DFT results

Task: estimate the DFT (r2SCAN) result for the Mg-N pair (MgC–NC) in diamond (carbon).
Answer: donor level (0/+1) above E$_v$ 0.90 eV and acceptor ionization energy (-1/0) 1.73 eV

Task: estimate the hybrid DFT (HSE06) result for Li on Sn's site in beta-SnS (space group Cmcm) (remark: By its imaginary polar vibration the perfect crystal would distort at 0 K, and these numbers are for the undistorted form).
Answer: acceptor ionization energy (-1/0) 0.00 eV and acceptor level (-1/0) below E$_c$ 0.57 eV

Task: estimate the hybrid DFT (HSE06) result for F replacing S (FS) in YPS (space group Pnma) (4c site (0.01, 0.25, 0.32)).
Answer: donor level (0/+1) above E$_v$ 0.89 eV and donor ionization energy (0/+1) 0.01 eV

Q: What does DFT (r2SCAN) give for Li on Zr's site in amorphous ZrO2 (mean over sites) (remark: the same calculation in HSE06 failed its lab check; a learned potential made the glass)?
A: The double acceptor level (-2/-1) above E$_v$ is 1.13 eV, the triple acceptor level (-3/-2) above E$_v$ is 0.54 eV and the transition level (-3/-1) above E$_v$ is 0.84 eV.

Q: What does DFT (r2SCAN) give for C replacing Al (CAl) in sapphire (aluminum(III) oxide)?
A: The triple donor level (+2/+3) above E$_v$ is -0.33 eV, the double donor level (+1/+2) above E$_v$ is 0.00 eV, the donor level (0/+1) above E$_v$ is 3.79 eV and the acceptor ionization energy (-1/0) is 4.30 eV.

Q: What does r²SCAN with HSE06 band edges give for Cl on the O site (ClO) in antiperovskite Na$_3$OCl?
A: The donor level (0/+1) above E$_v$ is 3.56 eV and the donor ionization energy (0/+1) is 0.02 eV.

Task: estimate the DFT (r2SCAN) result for the Ca-Ge pair (CaY–GeY) in cubic yttrium sesquioxide (remark: some electrons of Ca_Y–Ge_Y(-3) may be the host's own).
Answer: triple acceptor level (-3/-2) above E$_v$ 4.51 eV

Task: estimate the r²SCAN+rVV10 with HSE06 band edges result for C replacing N (CN) in ordered Ba$_{1.5}$Sr$_{1.5}$SbN (space group P6$_3$/mmc).
Answer: acceptor ionization energy (-1/0) 0.84 eV and acceptor level (-1/0) below E$_c$ 0.51 eV

Task: estimate the r²SCAN+rVV10 with HSE06 band edges result for La replacing Hg (LaHg) in CsLiHgS$_2$ (space group Cmme).
Answer: transition level (-1/+1) above E$_v$ 2.28 eV and transition level (-1/+1) below E$_c$ 1.21 eV

Q: What does hybrid DFT (HSE06) give for Se vacancy in ZnBe2Se3 (space group Cc) (site 4a at 0.14 0.1 0.39) (remark: further charges may be stable)?
A: The transition level (0/+2) above E$_v$ is 1.33 eV, the transition level (0/+2) below E$_c$ is 2.20 eV, the transition level (-2/0) above E$_v$ is 2.93 eV and the transition level (-2/0) below E$_c$ is 0.60 eV.

Task: estimate the hybrid DFT (HSE06) result for an O-site vacancy (VO) in Ba$_2$LaTaO$_6$ (space group C2/m) (Wyckoff position 8j (0.04, 0.27, 0.31)) (remark: further charges may be stable).
Answer: double donor level (+1/+2) above E$_v$ 3.70 eV, double donor level (+1/+2) below E$_c$ 1.40 eV, donor level (0/+1) above E$_v$ 4.39 eV and donor ionization energy (0/+1) 0.71 eV

Q: What does hybrid DFT (HSE06) give for a Mo-site vacancy (VMo) in LiInMo$_3$O$_8$ (space group P3m1)?
A: The double acceptor level (-2/-1) above E$_v$ is 1.92 eV and the double acceptor level (-2/-1) below E$_c$ is 0.76 eV.

Q: What does hybrid DFT (HSE06) give for P replacing Si (PSi) in thortveitite-type indium pyrosilicate?
A: The donor level (0/+1) above E$_v$ is 4.64 eV and the donor ionization energy (0/+1) is 0.07 eV.

Task: estimate the hybrid DFT (HSE06) result for Sn replacing As (SnAs) in Ta$_4$Co$_5$As$_5$ (space group I$\bar{4}$) (Wyckoff position 8g (0.09, 0.21, 0.75)).
Answer: acceptor ionization energy (-1/0) 1.21 eV and acceptor level (-1/0) below E$_c$ 0.67 eV

Task: estimate the DD-RSH-CAM result for Si replacing Ga (SiGa) in strontium gallium tantalate (space group I4/m) (remark: further charges may be stable).
Answer: donor level (0/+1) above E$_v$ 5.88 eV and donor ionization energy (0/+1) 1.10 eV

Q: What does hybrid DFT (HSE06) give for B replacing C (BC) in alpha-dimagnesium tricarbide (site 2a: 0 0 0) (remark: further charges may be stable)?
A: The acceptor ionization energy (-1/0) is 0.56 eV and the acceptor level (-1/0) below E$_c$ is 1.86 eV.

Q: What does hybrid DFT (HSE06) give for Mn on Mg's site in Mg2HgZnS4 (space group I-42m)?
A: The donor level (0/+1) above E$_v$ is 0.12 eV and the donor ionization energy (0/+1) is 2.67 eV.

Q: What does r²SCAN+rVV10 with HSE06 band edges give for In replacing Cd (InCd) in CdBeTe$_2$ (space group I$\bar{4}$2d)?
A: The donor level (0/+1) above E$_v$ is 1.77 eV, the donor ionization energy (0/+1) is 0.96 eV, the acceptor ionization energy (-1/0) is 1.97 eV and the acceptor level (-1/0) below E$_c$ is 0.76 eV.

Q: What does r²SCAN with HSE06 band edges give for W at an interstitial site (W$_{i}$) in zinc blende cadmium monosulfide (space group F$\bar{4}$3m) (remark: further charges may be stable)?
A: The transition level (+3/+4) above E$_v$ is 0.89 eV, the transition level (+3/+4) below E$_c$ is 1.22 eV, the double donor level (+1/+2) above E$_v$ is 1.61 eV and the double donor level (+1/+2) below E$_c$ is 0.50 eV.

Task: estimate the r²SCAN+rVV10 with HSE06 band edges result for Sn vacancy in 4H-SnS2 (space group P63mc).
Answer: transition level (-2/0) above E$_v$ 2.07 eV and transition level (-2/0) below E$_c$ 0.08 eV

Task: estimate the DD-RSH-CAM result for Se on the Zn site (SeZn) in wurtzite zinc monoselenide (space group P6$_3$mc).
Answer: double acceptor level (-2/-1) above E$_v$ 2.28 eV and double acceptor level (-2/-1) below E$_c$ 0.83 eV

Q: What does r²SCAN with HSE06 band edges give for F on O's site in CaGa2O4 (space group P21/c) (site 4e at 0.03 0.53 0.82)?
A: The transition level (-1/+1) above E$_v$ is 4.11 eV and the transition level (-1/+1) below E$_c$ is 0.77 eV.

Task: estimate the hybrid DFT (HSE06) result for Al replacing Mg (AlMg) in ordered Mg$_{0.25}$Cd$_{0.25}$Zn$_{0.5}$Te (space group I$\bar{4}$2m).
Answer: donor level (0/+1) above E$_v$ 2.22 eV and donor ionization energy (0/+1) 0.02 eV

Q: What does hybrid DFT (HSE06) give for O vacancy in orthorhombic SrSnO3 (space group Pnma) (site 4c at 0.49 0.25 0.57) (remark: further charges may be stable)?
A: The double donor level (+1/+2) above E$_v$ is 2.60 eV, the double donor level (+1/+2) below E$_c$ is 0.93 eV, the donor level (0/+1) above E$_v$ is 2.71 eV and the donor ionization energy (0/+1) is 0.82 eV.

Task: estimate the DD-RSH-CAM result for Al on the Ca site (AlCa) in CaAl$_2$Te$_4$ (space group P4/nbm) (remark: further charges may be stable).
Answer: transition level (-1/+1) above E$_v$ 0.95 eV and transition level (-1/+1) below E$_c$ 1.25 eV

Task: estimate the DD-RSH-CAM result for S on O's site in BaMgTe2O7 (space group Ama2) (site 8c at 0.01 0.14 0.69).
Answer: transition level (0/+2) above E$_v$ 2.48 eV and transition level (0/+2) below E$_c$ 2.83 eV

Task: estimate the r²SCAN with HSE06 band edges result for Zn vacancy in ZnP2S6 (space group C2/c) (remark: further charges may be stable).
Answer: transition level (0/+2) above E$_v$ 0.72 eV, transition level (0/+2) below E$_c$ 2.33 eV, transition level (-2/0) above E$_v$ 1.23 eV and transition level (-2/0) below E$_c$ 1.82 eV

Task: estimate the hybrid DFT (HSE06) result for Li on Cd's site in Cd2SnSiAs4 (space group I-4) (site 2c at 0 0.5 0.25).
Answer: acceptor ionization energy (-1/0) 0.02 eV and acceptor level (-1/0) below E$_c$ 0.90 eV

Q: What does r²SCAN+rVV10 with HSE06 band edges give for Te on Cd's site in zinc-blende CdTe (space group F-43m)?
A: The double donor level (+1/+2) above E$_v$ is 0.15 eV, the double donor level (+1/+2) below E$_c$ is 1.42 eV, the donor level (0/+1) above E$_v$ is 0.48 eV, the donor ionization energy (0/+1) is 1.09 eV, the acceptor ionization energy (-1/0) is 1.32 eV and the acceptor level (-1/0) below E$_c$ is 0.25 eV.

Task: estimate the hybrid DFT (HSE06) result for a Si-site vacancy (VSi) in sinoite (disilicon dinitride oxide) (remark: the host may rearrange around v_Si(-2); v_Si(-3) may not be converged; v_Si can rearrange into a lower defect).
Answer: triple acceptor level (-3/-2) above E$_v$ 3.80 eV and triple acceptor level (-3/-2) below E$_c$ 2.81 eV

Q: What does hybrid DFT (HSE06) give for a Sb-site vacancy (VSb) in Sr$_2$MgSb$_2$ (space group Cmc2$_1$) (site 4a: 0 0.44 0.79)?
A: The double donor level (+1/+2) above E$_v$ is 0.51 eV, the double donor level (+1/+2) below E$_c$ is 0.86 eV, the donor level (0/+1) above E$_v$ is 1.34 eV and the donor ionization energy (0/+1) is 0.02 eV.

Q: What does DFT (r2SCAN) give for the Ge-N pair (GeIn–NO) in cubic diindium trioxide (remark: the host may rearrange around Ge_In–N_O(+5); Ge_In–N_O(+5) may not be converged)?
A: The transition level (+3/+5) above E$_v$ is -0.35 eV.